Calculations on the (101) surface plane of triclinic C$_{8}$H$_{8}$DyNO$_{9}$ [P-1, triclinic] (terminated by O over O and H, from the bulk band edges) with r²SCAN+rVV10 (remark: 4f levels left out) yield a surface electron affinity χ of 3.11 eV. Calculations on palladium replacing magnesium (Pd$_{Mg}$) in wurtzite MgTe [P6$_{3}$mc, hexagonal] (1 in 36) with LDA yield a total spin magnetic moment of the cell of 2.005 μB and a maximum site-projected spin moment of 0.686 μB.